According to PET-MAD-S 1.6 (machine-learned potential), YAgSSe (space group P2<sub>1</sub>) has a lowest optical phonon at the zone centre (negative if imaginary) of 33.66 cm⁻¹.
At the GGA-PBEsol level, BaCuAlSi<sub>2</sub> (space group I-4m2) (+0.8% strain applied along the [001] axis) shows a lowest optical phonon at the zone centre (negative if imaginary) of 40.79 cm⁻¹.
At the WC level, SrO (space group P4<sub>2</sub>/mnm) shows a lowest optical phonon at the zone centre (negative if imaginary) of 51.43 cm⁻¹.
According to GGA-PBEsol, trirutile MgBi<sub>2</sub>O<sub>6</sub> (-0.5% biaxial strain parallel to (001)) (remark: doubtful) has a lowest optical phonon at the zone centre (negative if imaginary) of 65.10 cm⁻¹.
According to HSE, Mg<sub>2</sub>ZrCu (space group I4/mmm) has a lowest optical phonon at the zone centre (negative if imaginary) of 82.96 cm⁻¹.
At the MACE-MPA-0 (machine-learned potential) level, Hf3ZrCN3 (space group P4/mmm) shows a lowest optical phonon at the zone centre (negative if imaginary) of 90.42 cm⁻¹.
At the MACE-MPA-0 (machine-learned potential) level, HfCoP (space group P-6m2) shows a lowest optical phonon at the zone centre (negative if imaginary) of 125.8 cm⁻¹.
According to r²SCAN, InGa4PAs4 (space group R3m) has a lowest optical phonon at the zone centre (negative if imaginary) of 39.83 cm⁻¹.
According to SevenNet-l3i5 (machine-learned potential), Ca4Ta2O9 (space group P63/m) has a lowest optical phonon at the zone centre (negative if imaginary) of -69.61 cm⁻¹.
At the r2SCAN+D3(BJ) level, NaLaSnO<sub>4</sub> (space group P4/nmm) shows a lowest optical phonon at the zone centre (negative if imaginary) of -30.87 cm⁻¹, a mean electronic relative permittivity of 3.772, a long-wavelength refractive index (mean over directions) of 1.942 and a birefringence (extraordinary less ordinary index) of -0.024.
At the r²SCAN level, Cs<sub>5</sub>AgCl<sub>4</sub> (space group I4/mmm) (+1.6% [001] uniaxial strain, lateral dimensions fixed) shows a lowest optical phonon at the zone centre (negative if imaginary) of 15.75 cm⁻¹.
According to r²SCAN, ordered TaNi<sub>2</sub>Al<sub>1.5</sub>Ga<sub>1.5</sub> (space group I4/mmm) has a lowest optical phonon at the zone centre (negative if imaginary) of 97.14 cm⁻¹.
According to HSE, Ga4AsBi3 (space group P-43m) has a lowest optical phonon at the zone centre (negative if imaginary) of 41.58 cm⁻¹.
At the SevenNet-0 (machine-learned potential) level, InScZnO4 (space group R3m) shows a lowest optical phonon at the zone centre (negative if imaginary) of 77.57 cm⁻¹.
At the HSEsol level, NbRh<sub>3</sub>Ga<sub>2</sub> (space group P4/mmm) (in the VRh<sub>3</sub>Ga<sub>2</sub> lattice) shows a lowest optical phonon at the zone centre (negative if imaginary) of 112.3 cm⁻¹.
According to rVV10, IF (space group P21/c) has a lowest optical phonon at the zone centre (negative if imaginary) of 15.58 cm⁻¹.
According to GGA-PBEsol, Rb<sub>2</sub>SeBr<sub>4</sub> (space group I4/mmm) (+2% biaxial strain parallel to (110)) has a lowest optical phonon at the zone centre (negative if imaginary) of 26.62 cm⁻¹, a mean electronic relative permittivity of 3.382 and a long-wavelength refractive index (mean over directions) of 1.839.
According to HSE, LaCu<sub>4</sub>Sn<sub>2</sub> (space group I4/mcm) has a lowest optical phonon at the zone centre (negative if imaginary) of 61.28 cm⁻¹.
According to CHGNet 0.3.0 (machine-learned potential), TaAu5 (space group C2/m) (remark: doubtful: it relaxed to a cell whose proportions differ from the given one's by over 8%) has a lowest optical phonon at the zone centre (negative if imaginary) of 21.26 cm⁻¹.
At the MACE-MPA-0+D3(BJ) (machine-learned potential) level, ZrTeHBr (space group R3m) shows a lowest optical phonon at the zone centre (negative if imaginary) of 101.4 cm⁻¹.
According to HSE06+D3(BJ), AsS<sub>2</sub> (space group C2/m) (in the SbS<sub>2</sub> lattice) has a lowest optical phonon at the zone centre (negative if imaginary) of -170.5 cm⁻¹.
According to PET-OMAD-S (machine-learned potential), V<sub>2</sub>Ru<sub>3</sub>Zn (space group P4/mmm) (-2.4% [001] uniaxial strain, lateral dimensions fixed) has a lowest optical phonon at the zone centre (negative if imaginary) of 118.9 cm⁻¹.
At the GGA-PBEsol level, ordered Cd<sub>0.25</sub>Zn<sub>0.75</sub>S (space group Pmm2) shows a lowest optical phonon at the zone centre (negative if imaginary) of 56.88 cm⁻¹, a mean lattice thermal conductivity at 300 K of 13.93 W/(m K) and a mean lattice thermal conductivity at 300 K with a single isotope of each element of 14.85 W/(m K).
At the GGA-PBEsol level, In4AlPSb4 (space group R3m) shows a lowest optical phonon at the zone centre (negative if imaginary) of 25.70 cm⁻¹.
According to r²SCAN, Mg3ZnSTe3 (space group R3m) (on the lattice of Cd3ZnSTe3) has a lowest optical phonon at the zone centre (negative if imaginary) of 34.97 cm⁻¹.
According to PET-MAD-S 1.6 (machine-learned potential), Ta2W3Mo2 (space group R-3m) has a lowest optical phonon at the zone centre (negative if imaginary) of 116.4 cm⁻¹.
At the PET-OMat-S (machine-learned potential) level, Nb5Ru (space group P4/mmm) (-0.8% uniaxial strain along [100]) shows a lowest optical phonon at the zone centre (negative if imaginary) of 75.85 cm⁻¹.
At the HSE level, La<sub>3</sub>PAs<sub>2</sub> (space group Immm) shows a lowest optical phonon at the zone centre (negative if imaginary) of 96.53 cm⁻¹.
According to DFT-LDA, RbKPdC<sub>2</sub> (space group P3m1) has a lowest optical phonon at the zone centre (negative if imaginary) of 44.90 cm⁻¹.
At the PET-OMat-S (machine-learned potential) level, ordered Ba<sub>1.5</sub>Sr<sub>0.5</sub>N<sub>2</sub>Cl (space group P1) shows a lowest optical phonon at the zone centre (negative if imaginary) of 64.40 cm⁻¹.
According to GGA-PBEsol, GaAl<sub>2</sub>Sb<sub>3</sub> (space group P3m1) (under 8 GPa pressure) has a lowest optical phonon at the zone centre (negative if imaginary) of 29.78 cm⁻¹, a mean lattice thermal conductivity at 300 K of 13.79 W/(m K), a lattice thermal conductivity across the c axis at 300 K of 14.15 W/(m K), a lattice thermal conductivity along the c axis at 300 K of 13.08 W/(m K) and a mean lattice thermal conductivity at 300 K with a single isotope of each element of 13.98 W/(m K).
At the vdW-DF2 level, VRh (space group Cmmm) shows a lowest optical phonon at the zone centre (negative if imaginary) of 116.2 cm⁻¹.